DFT results

MACE-MPA-0 (machine-learned potential) predicts that SrCaCdAsSb in Cmc21 (+2% axial strain along [100] at fixed cross-section) has a lowest optical phonon at the zone centre (negative if imaginary) of 43.03 cm⁻¹.

r2SCAN predicts that La3Cu3Zn8 in Immm (remark: metallic, and in good metals electrons carry most of the heat) has a bulk over shear modulus of 2.99, a longitudinal sound speed of 3.87 km/s, a transverse sound speed of 1.86 km/s, a mean sound speed of 2.09 km/s, a Debye temperature of 235 K and a minimum lattice thermal conductivity of 0.60 W/(m K).

PBEsol predicts that Fe2Co3PtNi2 in Cmmm has a density of states within about 0.2 eV of the Fermi level of 0.837 states/eV per atom, a spin polarisation near the Fermi level of -52.29 %, a largest spin moment on one atom of 2.700 μB, an orbital moment of the most magnetic element of 0.058 μB, a shear modulus (Hill average) of 109.9 GPa and a Young's modulus (Hill average) of 285.1 GPa.

r2SCAN gives YPO4 (010) in P21/c (half a plane of O termination above O) a surface energy of 0.70 J/m2.

AM05+SOC gives LiScS2 in P-3m1 a theoretical band gap of 1.27 eV.

r2SCAN predicts that Fe2RhPt5 in Pbam has a volume of 14.5 Å³/atom.

r2SCAN gives Sr3Mg7Ag4 in C2/m a volume of 25.6 Å³/atom.

PBEsol predicts that MgCd4Se2Te3 in R3m has a lowest optical phonon at the zone centre (negative if imaginary) of 21.16 cm⁻¹.

r2SCAN predicts that Mg3MnCo2 in Fd-3m has a volume of 15.9 Å³/atom.

r2SCAN + SOC gives mobile holes (h⁺) in Rb3Ta(O2)4 in I-42m (remark: The holes are so heavy that they may hop rather than move in bands, which the calculation assumes) a highest power factor over relaxation time (300 K) of 8.9 ×10¹⁰ W/(m K² s), a highest power factor over relaxation time (600 K) of 8.5 ×10¹⁰ W/(m K² s) and a highest power factor over relaxation time (900 K) of 7.2 ×10¹⁰ W/(m K² s).

HSEsol predicts that Mn5Si3O12 garnet has a net magnetic moment of 1.15 μB/atom.

r2SCAN+U+rVV10 gives Sr4Mn3O8Cl2 in I4/mmm (at 300 kelvin) a frequency below which heat is carried (50%) of 90 cm-1 and a frequency below which heat is carried (90%) of 311 cm-1.